crystal & space group & system & theory & remark & result \\
\hline
chalcopyrite BeSnAs2 & - & - & r2SCAN & - & rms displacement along one axis at 298 K (Be) 0.098 Å; rms displacement along one axis at 298 K (Sn) 0.087 Å; rms displacement along one axis at 298 K (As) 0.085 Å \\
SrZn2P2 & I4/mmm, #139 & - & r2SCAN with spin–orbit coupling & - & valence spin splitting 0.00 meV; valence spin splitting coefficient α 0.00 eV Å; conduction spin splitting 0.00 meV; conduction spin splitting coefficient α 0.00 eV Å \\
La4Sn2Si & C2/m, #12 & - & r2SCAN & - & mean Bader charge (La) 1.27 e; mean Bader charge (Sn) -1.58 e; mean Bader charge (Si) -1.90 e \\
ScGe2TaO8 & I-4m2 & - & PBEsol & - & lowest optical phonon at the zone centre (negative if imaginary) 99.62 cm⁻¹; mean electronic relative permittivity 4.759; mean lattice thermal conductivity at 300 K 8.578 W/(m K); lattice thermal conductivity across the c axis at 300 K 8.064 W/(m K); lattice thermal conductivity along the c axis at 300 K 9.605 W/(m K); mean lattice thermal conductivity at 300 K with a single isotope of each element 8.618 W/(m K) \\
ZrPd5In & P4/mmm, #123 & - & HSE06 & - & lowest optical phonon at the zone centre (negative if imaginary) 102.1 cm⁻¹ \\
Fe (iron) & Fm-3m, #225 & (001) facet, slab thickness = 6.8 Å & r2SCAN & - & density of states within about 0.2 eV of the Fermi level 1.030 states/eV per atom; spin polarisation near the Fermi level -73.84 % \\
AlN (aluminum nitride) & P42/mnm, #136 & nitrogen-site phosphorus & r2SCAN with HSE06 band edges & further charges may be stable & unpaired electrons (charge +4) 0.00; unpaired electrons (charge +3) 1; unpaired electrons (charge +1) 1; unpaired electrons (charge 0) 0.00 \\
CrFe5Pd & R3m & - & r2SCAN & doubtful & density of states within about 0.2 eV of the Fermi level 0.826 states/eV per atom; spin polarisation near the Fermi level -35.24 %; largest spin moment on one atom 3.119 μB \\
AcAsO & Cmcm & - & r2SCAN & - & mean Bader charge (Ac) 2.14 e; mean Bader charge (As) -0.69 e; mean Bader charge (O) -1.45 e \\
CrNi14Al & P4/mmm, #123 & - & r2SCAN & - & resistivity times mean free path along worst axis 13.7 ×10⁻¹⁶ Ω m²; spin polarisation of current 18 % \\
GaB2P3 & P3m1, #156 & - & LDA & - & volume 14 Å³/atom \\
Si64Se & P-43m, #215 & - & r2SCAN & - & mean Bader charge (Si) 0.01 e; mean Bader charge (Se) -0.76 e \\
Mg6PtCu2 & Immm, #71 & - & r2SCAN & - & colour CIELAB (L*) 91; colour CIELAB (a*) -1; colour CIELAB (b*) 4; colour CIELAB (C*) 4 \\
NiPdPtAl & I-4m2, #119 & - & r2SCAN & - & mean Bader basin volume (Ni) 10.5 Å³; mean Bader basin volume (Pd) 17.0 Å³; mean Bader basin volume (Pt) 21.1 Å³; mean Bader basin volume (Al) 5.3 Å³ \\
SrZnPF & P4/nmm, #129 & - & r2SCAN & - & rms displacement at 298 K (F, c) 0.104 Å; rms displacement at 298 K (F, perpendicular to c) 0.096 Å \\
Cu2CdSiTe4 & C2, #5 & - & PET-OMat-S+D3(BJ) (machine-learned potential) & - & volume 27 Å³/atom \\